Simulation summary

Task: estimate the GGA-PBEsol result for RbCsSe in P4/nmm.
Answer: G_VRH 4.63 GPa, Young's modulus (Voigt–Reuss–Hill average) 12.37 GPa, elastic modulus C11 20.09 GPa, elastic modulus C12 4.71 GPa and elastic modulus C13 8.86 GPa

Q: What does r2SCAN+SOC give for Mn₃Fe₅ intermetallic in Cmmm?
A: The spin-only saturation magnetization μ₀M_s is 1.88 T.

Task: estimate the r²SCAN result for Li₆B₄O₉ in P2₁/c.
Answer: effective electron mass at 2° to the a direction 0.43 m0, electron effective mass along the b axis 0.76 m0 and electron effective mass at 2° from the normal to the ab plane 1.1 m0

Task: estimate the r2SCAN+D3(BJ) result for Pt₃S₂Se₄ in Cm.
Answer: ΔE_f -0.46 eV/atom

Q: What does r²SCAN give for BiCrTeO₆ in P3̄1c?
A: The largest site-resolved magnetic moment is 2.39 Bohr magnetons, the μ_0M is 0.00 T and the E(lowest non-FM order) − E(FM) is -8 meV per magnetic atom.

Q: What does r²SCAN give for the (100) surface of RbK2PdF5 in P4/mbm (ending in K over 2 F)?
A: The outward shift δz of outer K atoms with respect to mid-slab is -0.15 Å.

Task: estimate the r2SCAN+rVV10 result for Y₂Br₂F in C2/m.
Answer: effective mass of electrons 1.70 m0

Q: What does r2SCAN+rVV10 with HSE06 band edges give for Pt (111) (Fm3̄m) deposited on Ca₄Sb₂O (001) (I4/mmm) (remark: this method failed a lab check: a barrier's change between two metals on one substrate)?
A: The Schottky barrier to the conduction band is 0.578 eV and the Schottky barrier to the valence band is 0.787 eV.

Task: estimate the r²SCAN result for the gadolinium cobalt germanide Gd₃CoGe₂ in Pnma.
Answer: net magnetization 3.51 μB/atom

Q: What does r2SCAN+U give for Ag₂Mn₃(P₂O₇)₂ in P1̄?
A: The P–O nearest-neighbor distance is 1.50 Å, the Mn–O nearest-neighbor distance is 2.13 Å and the Ag–O nearest-neighbor distance is 2.36 Å.

Q: What does HSE give for the cesium yttrium manganese bromide CsYMnBr₆ in P312?
A: The net magnetization is 0.56 μB/atom.

Q: What does r2SCAN+U give for FeIn(BO3)2 in R-3?
A: The B/G is 2.09, the longitudinal speed of sound is 7.85 km/s, the shear wave velocity is 4.24 km/s, the Debye velocity is 4.74 km/s, the Debye temperature T_D is 660 K and the amorphous limit of the lattice thermal conductivity is 2.0 W/mK.

Task: estimate the HSE result for Ac2MnInO6 in C2/m.
Answer: calculated energy band gap 2.31 eV

Q: What does HSE give for C_O in glassy O₆₀Sc₄₀ (arithmetic mean over sites) (remark: this method failed its lab check; a learned potential made the glass)?
A: The defect U_eff, charge state +1 is 0.22 eV, the defect U_eff, charge state 0 is 0.22 eV and the defect U_eff, charge state -1 is -0.23 eV.

Q: What does r2SCAN+U and HSE06 give for the iron oxide Fe₅O₈ in C2/m?
A: The highest LO frequency of the IR-active modes is 767 cm-1.

Task: estimate the r²SCAN result for a random alloy of MgW0.65Mo0.35O4 in P2/c.
Answer: volume 10.9 A^3/atom

Task: estimate the r2SCAN and r2SCAN+rVV10 result for rubidium disulfide in P6̄2m (remark: signs depend on the cell's orientation).
Answer: optical-phonon contribution to the Pockels tensor element r11 -0.22 pm/V

Task: estimate the r²SCAN result for Y3CuSnS7 in P63 (remark: signs depend on the cell's orientation).
Answer: Pockels coefficient r33 -1.11 pm/V, Pockels coefficient r51 0.69 pm/V, Pockels coefficient r13 0.29 pm/V and Pockels coefficient r41 0.06 pm/V

Task: estimate the r²SCAN result for NaY₃SiS₇ in P6₃ (temperature: 300 K).
Answer: lattice thermal conductivity along the a axis 1.8 W/mK, b-axis lattice thermal conductivity 1.8 W/mK and phonon thermal conductivity parallel to c 2.4 W/mK

Task: estimate the r2SCAN+rVV10 result for the potassium plutonium zirconium selenide K₄Pu₃ZrSe₈ in R3̄m.
Answer: size of the spin moment per plutonium atom with spin-orbit interaction included 4.75 Bohr magnetons, size of the spin moment per zirconium atom with spin-orbit interaction included 0.28 Bohr magnetons and net spin magnetisation including spin-orbit coupling 15.55 μB per formula unit

Task: estimate the r2SCAN with HSE06 band edges result for Se_As in skutterudite cobalt triarsenide (under the most favorable growth conditions for the defect) (remark: further charges may be stable).
Answer: formation energy in the +1 charge state with the Fermi level at the valence band maximum 0.48 eV and formation energy in the 0 charge state with the Fermi level at the valence band maximum 1.07 eV

Task: estimate the GGA-PBEsol result for Ti₂Rh intermetallic in I4/mmm.
Answer: lowest zone-center optical phonon frequency (negative if imaginary) 176.8 cm-1

Q: What does r²SCAN give for ScIr2 in P63/mmc?
A: The bulk modulus is 239 GPa.

Q: What does LDA+SOC give for U₂Ru₂Sn intermetallic in P4/mbm?
A: The DOS within ~0.4 eV of E_F is 1.836 states/eV per atom.